Simulation summary

Crystal; Space group; Case; Method; Enthalpy of formation [eV per atom]
orthorhombic Co3 S1 Se2; Pmmn, #59; treated as non-magnetic; r²SCAN; -0.23
orthorhombic I1 O1 Sc1; Pmmn, #59; -; rev-vdW-DF2; -2.65
orthorhombic Cu1 F4 Mn1; Pmc2_1, #26; -; r2SCAN+U; -2.31
monoclinic Bi1 Cs1 O2; C2/c, #15; -; HSE; -1.28